Calculated properties

Task: estimate the DFT (r2SCAN) result for K3HF2 [Immm].
Answer: average K Bader charge 0.84 e, average H Bader charge -0.76 e and average F Bader charge -0.88 e

Task: estimate the r²SCAN+rVV10 result for HgPb2S2I2 [C2/m].
Answer: calculated lowest direct bandgap including spin-orbit interaction 2.13 eV

Task: estimate the r²SCAN+rVV10 result for BiLaBa3S6 [R-3c].
Answer: m_e* in the ab plane 1.5 m₀ and electron mass parallel to the c-axis 1.4 m₀

Q: What does SevenNet-0 (machine-learned potential) give for LuWN3 [R3c]?
A: The heat of formation is -1.0 eV/atom.